Simulation summary

Task: estimate the SCAN result for W2Ru5Cu in Amm2.
Answer: electronic DOS in a window of about ±0.2 eV centered on the Fermi energy 0.745 states/eV per atom

Task: estimate the r²SCAN result for Sc2Cu2Sn in P4/mbm.
Answer: electronic DOS in a window of about ±0.2 eV centered on the Fermi energy 0.414 states/eV per atom

Task: estimate the PBEsol result for the Cr5Al (101) surface in P4/mmm (5.5 Å film) (remark: doubtful).
Answer: electronic DOS in a window of about ±0.2 eV centered on the Fermi energy 0.949 states/eV per atom, degree of spin polarisation around E_F -7.09 % and largest local magnetic moment (spin contribution) 2.320 μ_B

Q: What does rev-vdW-DF2 give for Ga4SSeTe4 in R3m (on the lattice of Sb4SSeTe4)?
A: The electronic DOS in a window of about ±0.2 eV centered on the Fermi energy is 0.573 states/eV per atom.

Q: What does mBEEF give for HfIrSn in F-43m?
A: The electronic DOS in a window of about ±0.2 eV centered on the Fermi energy is 1.272 states/eV per atom, the average v_F is 2.705 10⁵ m/s and the ΔE relative to P-62m is -47.16 meV per atom.

Q: What does r²SCAN+D3(BJ) give for MgNSe3 in R-3?
A: The electronic DOS in a window of about ±0.2 eV centered on the Fermi energy is 0.150 states/eV per atom.

Q: What does BEEF-vdW give for the (100) surface of NbNi8 in I4/mmm (15.0 Å film)?
A: The electronic DOS in a window of about ±0.2 eV centered on the Fermi energy is 1.322 states/eV per atom, the degree of spin polarisation around E_F is -46.85 % and the largest local magnetic moment (spin contribution) is 0.593 μ_B.

Task: estimate the r²SCAN result for NbFe4Co in F-43m.
Answer: electronic DOS in a window of about ±0.2 eV centered on the Fermi energy 1.027 states/eV per atom, degree of spin polarisation around E_F -59.80 % and largest local magnetic moment (spin contribution) 2.424 μ_B

Q: What does r²SCAN give for EuMnCoP2 in I-4m2 (remark: doubtful: it relaxed to a cell whose proportions differ from the given one's by over 8%)?
A: The electronic DOS in a window of about ±0.2 eV centered on the Fermi energy is 0.454 states/eV per atom, the degree of spin polarisation around E_F is 47.96 % and the largest local magnetic moment (spin contribution) is 6.889 μ_B.

Task: estimate the r²SCAN-L result for V5RuSi2 in P-4m2.
Answer: electronic DOS in a window of about ±0.2 eV centered on the Fermi energy 0.523 states/eV per atom

Task: estimate the HSE06 result for TaWTi2C4 in P3m1.
Answer: electronic DOS in a window of about ±0.2 eV centered on the Fermi energy 0.266 states/eV per atom

Q: What does GAM give for Nb2Ru5 in R-3m (on the lattice of Mo2Ru5)?
A: The electronic DOS in a window of about ±0.2 eV centered on the Fermi energy is 1.253 states/eV per atom.

Task: estimate the PBEsol result for ZrWCoSi2 in I-4m2.
Answer: electronic DOS in a window of about ±0.2 eV centered on the Fermi energy 0.868 states/eV per atom, degree of spin polarisation around E_F -32.31 % and largest local magnetic moment (spin contribution) 0.838 μ_B

Q: What does rSCAN give for W4GaGe in P4/mmm?
A: The electronic DOS in a window of about ±0.2 eV centered on the Fermi energy is 0.743 states/eV per atom.

Q: What does r²SCAN give for Sr2Cu3O5 in Cmmm (+2% biaxial strain in the (010) plane, other dimensions held)?
A: The electronic DOS in a window of about ±0.2 eV centered on the Fermi energy is 0.320 states/eV per atom, the strain energy E_s is 7.439 meV per atom and the avg. in-plane stress (+ = tension) is 4.307 GPa.

Q: What does v2-sregTM give for TaWIr3Co3 in Amm2?
A: The electronic DOS in a window of about ±0.2 eV centered on the Fermi energy is 0.472 states/eV per atom, the degree of spin polarisation around E_F is -0.52 % and the largest local magnetic moment (spin contribution) is 1.021 μ_B.

Task: estimate the PBEsol result for Mg2ScSn in P4/mmm (at 2 GPa).
Answer: electronic DOS in a window of about ±0.2 eV centered on the Fermi energy 0.367 states/eV per atom and average v_F 6.445 10⁵ m/s

Task: estimate the HSE06 result for marcasite-type cobalt diselenide.
Answer: electronic DOS in a window of about ±0.2 eV centered on the Fermi energy 0.685 states/eV per atom

Task: estimate the WC result for DySnO in P4/nmm (remark: not the ground state).
Answer: electronic DOS in a window of about ±0.2 eV centered on the Fermi energy 4.725 states/eV per atom, degree of spin polarisation around E_F -94.11 % and largest local magnetic moment (spin contribution) 4.787 μ_B

Task: estimate the HISS result for ZrV4W in F-43m (at 6 GPa).
Answer: electronic DOS in a window of about ±0.2 eV centered on the Fermi energy 0.923 states/eV per atom

Q: What does r²SCAN+D3(BJ)-ATM give for Nb3WCN3 in P3m1?
A: The electronic DOS in a window of about ±0.2 eV centered on the Fermi energy is 0.167 states/eV per atom.

Task: estimate the PBEsol result for Ti2RuSi2 in P4/mbm.
Answer: electronic DOS in a window of about ±0.2 eV centered on the Fermi energy 0.650 states/eV per atom

Task: estimate the r²SCAN result for Zr2Co2Cu in C2/c.
Answer: electronic DOS in a window of about ±0.2 eV centered on the Fermi energy 0.923 states/eV per atom

Task: estimate the PBEsol result for NbRuMo4 in Cmmm.
Answer: electronic DOS in a window of about ±0.2 eV centered on the Fermi energy 0.904 states/eV per atom, modulus of rigidity (Hill average) 106.8 GPa, Young's modulus E in the Hill approximation 282.6 GPa, Poisson's ratio from the Hill-averaged bulk and shear moduli 0.324, longitudinal sound speed in the polycrystalline material 6.268 km/s and S-wave velocity of the polycrystalline material 3.202 km/s